| Formula | Symmetry | Case | Method | Result | experimental value |
|---|---|---|---|---|---|
| tetragonal Rb3AuBr2 | I4/mmm, tetragonal | - | DFT-r2SCAN | density ρ 4.06 g/cm³; energy above the lowest-energy combination of other phases 21 meV per atom; cohesive energy (E_coh) 2.79 eV atom⁻¹ | - |
| cubic Ag | Fm-3m, cubic | - | DFT-PBEsol | polycrystalline shear modulus in the Voigt-Reuss-Hill approximation 35.22 GPa; Young's modulus (Voigt–Reuss–Hill average) 96.08 GPa; single-crystal elastic constant C11 142.3 GPa; single-crystal elastic constant C12 105.6 GPa; single-crystal elastic constant C44 54.40 GPa; ω_max(Γ) of the simulation cell 174.6 1/cm | shear modulus = 28 GPa (single crystal), Young's modulus = 76 GPa (fcc), C11 = 123 GPa, C12 = 93.7 GPa (single crystal, 298 K), C44 = 45.4 GPa (cubic, 298 K) |
| orthorhombic CsBi2ClF6 | Amm2, orthorhombic | - | r²SCAN+rVV10 | lowest Γ-point optical vibrational wavenumber 25 1/cm; maximum zone-center phonon frequency with LO-TO splitting 492 1/cm; mean polar phonon frequency 44 1/cm | - |
| monoclinic CH2N2 | P21, monoclinic | - | DFT-r2SCAN | low-frequency dielectric constant 8.3 | - |
| tetragonal ordered Al0.5In0.5 | P4/mmm, tetragonal | - | DFT (LDA) | electronic DOS in a window of about ±0.4 eV centered on the Fermi energy 0.429 states/eV per atom | - |
| B2 ZrRu | Pm-3m | -1.5% biaxial strain in the (001) plane | DFT-PBEsol | ρ(300 K) 6.2 μΩ-cm | - |
| monoclinic PtNbNBr4 | C2, monoclinic | - | r²SCAN+rVV10 | formation energy per atom -0.51 eV atom⁻¹ | - |
| SrCuNiAs2 | I-4m2 | +2.25% biaxial strain in the (110) plane | DFT-r2SCAN | electronic DOS in a window of about ±0.2 eV centered on the Fermi energy 0.410 states/eV per atom | - |
| orthorhombic SrAu2In2 | Pnma, orthorhombic | - | DFT-r2SCAN | density ρ 9.53 g/cm³; energy above the lowest-energy combination of other phases -15 meV per atom; cohesive energy (E_coh) 3.33 eV atom⁻¹; density of states at the Fermi energy 0.43 per eV per atom | - |
| tetragonal BaCd2Tl2 | I4/mmm, tetragonal | - | DFT-r2SCAN | magnetic moment 0.00 μB/atom | - |
| orthorhombic CsAsO3 | Cmc21, orthorhombic | - | DFT-HSE06 | computed minimum direct band gap 5.38 eV | - |
| Na3TlSe | I4/mmm | - | r²SCAN+rVV10 | optical transmission window width above the lowest-energy plasmon 0.14 eV; photon-energy span of the hyperbolic band 1.78 eV; C* value in CIELAB colour space 42; CIE 1976 lightness (L*) 84; color coordinate a* -8; b* value 41 | - |
| tetragonal Na2PbCdS4 | I-4, tetragonal | - | DFT-r2SCAN | density ρ 3.71 g/cm³; energy above the lowest-energy combination of other phases 76 meV per atom; cohesive energy (E_coh) 3.03 eV atom⁻¹ | - |
| hexagonal Th3OsIr2Sn3 | P-62m, hexagonal | - | DFT-PBEsol | mean atomic volume 22.1 Å³/atom | - |
| cubic Lu4FeC3 | Pm-3m, cubic | - | DFT-r2SCAN | largest atomic magnetic moment 2.13 Bohr magnetons; μ_0M_s 0.26 T; Fermi-level spin polarization magnitude 37 %; energy advantage of parallel spin alignment over the best alternative arrangement 167 meV per magnetic atom | - |
| monoclinic Ca2ScNbO6 | P21/c, monoclinic | - | DFT-r2SCAN | low-frequency dielectric constant 36.1 | - |
| CoB | P6/mmm | - | DFT-r2SCAN | density ρ 7.11 g/cm³; energy above the lowest-energy combination of other phases 283 meV per atom; cohesive energy (E_coh) 5.46 eV atom⁻¹; density of states at the Fermi energy 0.57 per eV per atom | CoB (Pnma): density = 7.25 g/cm³ (single crystal, 291 K, specific gravity) |
| rhombohedral Mg2CrRuO6 | R3, rhombohedral | - | DFT-r2SCAN | density ρ 4.84 g/cm³; energy above the lowest-energy combination of other phases 22 meV per atom; cohesive energy (E_coh) 5.22 eV atom⁻¹ | - |
| trigonal U2CN2 | P-3m1, trigonal | - | DFT-r2SCAN | formation energy per atom -1.12 eV atom⁻¹ | - |
| monoclinic TaSb2 | C2/m, monoclinic | same cell size and shape as TaAs2 | DFT (LDA) | electronic DOS in a window of about ±0.2 eV centered on the Fermi energy 0.134 states/eV per atom | - |
| rhombohedral CdI2 | R3m, rhombohedral | nanosheet, 2 monolayers | PBE+D3(BJ) | cleavage energy Ecl 0.22 J/m^2 | - |
| alpha-KHF2 | I4/mcm | (100) surface, 8.4 Å film | DFT-PBEsol | surface ionization potential (IP) 8.25 eV | - |
| tetragonal SrZn2Si2 | I4/mmm, tetragonal | - | DFT-r2SCAN | ρ(300 K) 23.8 μΩ-cm | - |
| orthorhombic Sr2MgP2 | Cmc21, orthorhombic | - | r²SCAN+rVV10 | formation energy per atom -1.24 eV atom⁻¹ | - |